We ran PBE0 on B4 W1 in #194 and found that its elastic modulus C33 is 1058 GPa, its elastic modulus C44 is 175 GPa and its elastic modulus C66 is 226 GPa. When Bi2 Se6 Sn3 in #162 is calculated with GGA-PBEsol, the elastic modulus C33 is 82.07 GPa, the elastic modulus C44 is 26.63 GPa, the highest Γ-point phonon frequency of the simulation cell is 153.1 cm-1, the Hill-averaged Poisson ratio is 0.299, the longitudinal acoustic velocity (polycrystalline average) is 3.154 km s⁻¹ and the aggregate shear-wave velocity VS is 1.688 km s⁻¹. When Nb3 Ta2 in #139 is calculated with HSE06, the elastic modulus C33 is 276.4 GPa, the elastic modulus C44 is 33.51 GPa, the Hill-averaged Poisson ratio is 0.389, the longitudinal acoustic velocity (polycrystalline average) is 4.598 km s⁻¹, the aggregate shear-wave velocity VS is 1.962 km s⁻¹ and the Debye temperature ΘD from the average sound velocity is 252.3 K. As measured, Nb0.6Ta0.4 (alloy, Im-3m) has a Debye temperature of 260 K. When C15 CaAl2 is calculated with MS2, the elastic modulus C33 is 123 GPa, the elastic modulus C44 is 40.7 GPa and the elastic modulus C66 is 40.7 GPa.